crystal of GaP grown at anion share 0.3 and a temperature of 1000 °C, with beryllium doping of 10^17 per cm³; HSE (33% exact exchange) defect energies in mass action; log10 of the holes per cm³: 16.98; log10 of the solubility per cm³: 19.71; supersaturation: -1.18 eV